Calculated properties

Q: What does r2SCAN+rVV10 give for C12H14Cl4N2Pt (space group P-1)?
A: The cohesive energy with spin-orbit coupling is 4.63 eV/atom.

Q: What does r2SCAN+rVV10 give for Cs2NbI2Br4 (space group I4/mmm)?
A: The formation energy is -1.45 eV per atom.

Q: What does r2SCAN+rVV10 with HSE06 band edges give for orthorhombic GeS(100) contacted by body-centered tetragonal In(101) (remark: this method failed a lab check: a barrier's change between two metals on one substrate)?
A: The electron barrier is 0.64 eV and the hole barrier is 1.04 eV.

Q: What does r2SCAN+rVV10 give for CaMnBi2 (space group P4/nmm)?
A: The mean Bader basin volume (Ca) is 15.5 Å³, the mean Bader basin volume (Mn) is 17.4 Å³ and the mean Bader basin volume (Bi) is 38.8 Å³.

Q: What does hybrid DFT (HSE06) give for the Lu-Mg pair (LuHf–MgHf) in monoclinic HfO2 (space group P21/c) (remark: the host may rearrange around Lu_Hf–Mg_Hf(+2))?
A: The net spin moment (charge +2) is 3 μB.

Task: estimate the DFT (r2SCAN) result for a (110)-oriented surface of L12 ZrAl3 (space group Pm-3m) (terminated by a half-occupied layer of Al over ZrAl).
Answer: work function 4.20 eV
In the lab, ZrAl3 (phase not stated) shows a work function of 3.31 eV (1400 K, approximate).

Task: estimate the r2SCAN with HSE06 band edges result for a N-for-O substitution (NO) in Ag2ScInO4 (space group P-3m1) (Wyckoff position 2d (1/3, 2/3, 0.41), in equilibrium with the host's decomposition products) (remark: further charges may be stable).
Answer: formation energy with Fermi level in mid gap 4.83 eV

Q: What does DFT (r2SCAN) give for La3O3S (space group R-3)?
A: The isochoric specific heat at 298 K is 0.312 J/(g K).

Task: estimate the DFT (r2SCAN) result for Pd5AuIn2 (space group Pbam).
Answer: field gradient Vzz (In) -1.86 ×10²¹ V/m², field gradient's asymmetry (In) 0.64, quadrupole coupling size (In) 34.7 MHz and highest NQR line (In) 5.59 MHz

Task: estimate the r2SCAN+rVV10 result for BaInBi4 (space group F-43m).
Answer: electrons per atom (filled shells, Ba 5p) 6.0, band centre from the Fermi level (filled shells, Ba 5p) -14.46 eV, electrons per atom (filled shells, In 5s) 1.9, band centre from the Fermi level (filled shells, In 5s) -4.79 eV, electrons per atom (filled shells, In 5p) 1.4 and electrons per atom (filled shells, Bi 6s) 1.9

Q: What does r2SCAN+rVV10 give for RuMo2Te4 (space group P-1)?
A: The shear modulus is 26.7 GPa, the Young's modulus is 67.2 GPa, the Poisson ratio is 0.26, the density is 7.57 g/cm³, the hydrostatic bulk modulus is 46.5 GPa and the universal anisotropy index is 2.5.

Task: estimate the r2SCAN+rVV10 result for CsTl2U3Se8 (space group Cm).
Answer: mean Bader charge (Cs) 0.82 e, mean Bader charge (Tl) 0.52 e, mean Bader charge (U) 1.99 e and mean Bader charge (Se) -0.98 e

Q: What does DFT (r2SCAN) give for Pd15InBi4 (space group P4/mmm)?
A: The resistivity times mean free path along worst axis is 34.6 ×10⁻¹⁶ Ω m².

Task: estimate the DFT (r2SCAN) result for V3SiS6 (space group P63/mcm).
Answer: mean Bader basin volume (Si) 7.6 Å³, mean Bader basin volume (V) 9.7 Å³ and mean Bader basin volume (S) 21.2 Å³

Task: estimate the DFT (r2SCAN) result for La3Ir2Cu2Si4 (space group Immm).
Answer: shear modulus 72.4 GPa, Young's modulus 181 GPa, Poisson ratio 0.25, density 8.09 g/cm³, hydrostatic bulk modulus 120 GPa and universal anisotropy index 0.11

Q: What does OFR2 give for Ag (space group Fm-3m)?
A: The bulk modulus is 118 GPa.
In the lab, Ag (Fm-3m) shows a bulk modulus of 100 GPa (fcc).

Q: What does DFT (r2SCAN) give for Pd3AuBi (space group P21/m)?
A: The elastic constant (C44) is 25.4 GPa, the elastic constant (C55) is 25.5 GPa, the elastic constant (C66) is 28.3 GPa, the elastic constant (C15) is -5.2 GPa, the elastic constant (C25) is 3.4 GPa and the elastic constant (C35) is 0.4 GPa.

Q: What does r2SCAN+rVV10 with HSE06 band edges give for a Mg-for-Cu substitution (MgCu) in kesterite Cu2ZnGeTe4 (2c site (0, 0.5, 0.25), most favorable growth conditions for this defect) (remark: further charges may be stable)?
A: The formation energy with Fermi level at valence band top (charge +1) is 0.32 eV and the formation energy with Fermi level at valence band top (charge 0) is 0.85 eV.

Q: What does DFT (r2SCAN) give for MoMnIr2 (space group P4/mmm)?
A: The shear modulus is 164 GPa, the Young's modulus is 406 GPa, the Poisson ratio is 0.24, the density is 15.8 g/cm³, the hydrostatic bulk modulus is 259 GPa and the universal anisotropy index is 0.46.

Task: estimate the vdW-DF3-opt2 result for KAgTe (space group P-6m2) (remark: doubtful: the gap is so narrow that the bands may be inverted).
Answer: hole mass (harmonic mean over directions) 0.222 m_e

Q: What does r2SCAN with hybrid band edges give for a-Nd0.6Si0.4O1.7 on top of 4H-SiC (remark: a learned potential made the glass; this method failed a lab check: barrier for electrons; 4f levels left out)?
A: The electron barrier is 1.45 eV.

Task: estimate the DFT (r2SCAN) result for Ta3Nb4Rh (space group P4/mmm).
Answer: volume 17.5 Å³ per atom

Task: estimate the DFT (r2SCAN) result for Zn3Ga8 (space group Pm-3m).
Answer: bulk modulus 65 GPa

Q: What does DFT (r2SCAN) give for NiPdGe (space group P4/nmm)?
A: The electron phonon coupling lambda is 0.12, the three lowest branches share of lambda is 51 %, the superconducting temperature is 0.00 K, the superconducting temperature anisotropic is 0.00 K, the Sommerfeld coefficient with phonon enhancement is 1.3 mJ/(K² mol of formula units) and the states of both spins at Fermi level is 0.16 per eV per atom.